Calculated properties

crystal  functional  spacing [Å]
Zr(0001)/YOF(0001) (rhombohedral oxyfluoride structure) interface  r2SCAN+rVV10  1.23
Sb(0001)/Nb<sub>2</sub>O<sub>5</sub>(110) (B-type pentoxide structure) interface  r2SCAN+rVV10  2.43
Pd(001)/SiO<sub>2</sub>(101) (α-cristobalite structure) interface  r2SCAN+rVV10  2.27
Cu<sub>3</sub>Au(111)/C(110) (diamond structure) interface  r2SCAN+rVV10  1.90
Ru(0001)/TiO<sub>2</sub>(100) (rutile structure) interface  r2SCAN+rVV10  1.71
Al3Sc(111) on MoSi-ended Mo3Si(001) (A15 structure)  r2SCAN+rVV10  2.16
Ni(111)/Ta-terminated Ta<sub>2</sub>N(10−11) (ε-Fe2N structure) interface  r2SCAN+rVV10  1.50
Ta(110)/LiTaO<sub>3</sub>(11−20) (lithium niobate structure) interface  r2SCAN+rVV10  1.30